{"formula": "CrW2TeO12", "sg": "P1", "xc": "r²SCAN", "average atomic basin volume of chromium from Bader analysis [Å³]": 6.2, "average atomic basin volume of tungsten from Bader analysis [Å³]": 9.0, "average atomic basin volume of tellurium from Bader analysis [Å³]": 8.1, "average atomic basin volume of oxygen from Bader analysis [Å³]": 13.5}
{"formula": "Cs2H4AsP", "sg": "Imm2", "xc": "LDA", "one-third of the trace of the high-frequency dielectric tensor": 4.089, "directionally averaged long-wavelength refractive index": 2.022}
{"formula": "Hf₂RuSi₂", "sg": "C2/m", "xc": "GGA-PBEsol", "lowest Γ-point phonon frequency excluding acoustic modes (imaginary reported as negative) [cm-1]": 99.29}
{"formula": "EuMg₂Ge₂", "sg": "I4/mmm", "xc": "PET-OMat-S (machine-learned potential)", "volume per atom [Å^3/atom]": 22.9}
{"formula": "Fe₂Pd", "sg": "Fd3̄m", "xc": "r²SCAN", "unscreened Drude ħω_p [eV]": 5.89, "first (lowest) plasmon energy [eV]": 8.88, "total solar absorptance of an opaque surface [%]": 40, "visible transmittance T_vis at a film thickness of 10 nm [%]": 20, "average interband ε₂ between 800 and 2500 nm": 21}
{"formula": "GaAl5As6", "sg": "C222", "xc": "PET-OMAD-S (machine-learned potential)", "remark": "without LO-TO splitting", "highest Γ-point phonon frequency [cm-1]": 377}
{"formula": "CaInBi", "sg": "Cmcm", "xc": "r2SCAN+rVV10", "interband contribution to ε2 at 3 eV": 20, "interband contribution to ε2 at 5 eV": 6.1}
{"formula": "Ca₂Pt₂GaGe₃", "sg": "Cm", "xc": "r²SCAN", "perceptual lightness L*": 74, "CIELAB red-green coordinate a*": -2, "yellowness (b*)": 1, "chroma (C*ab)": 2}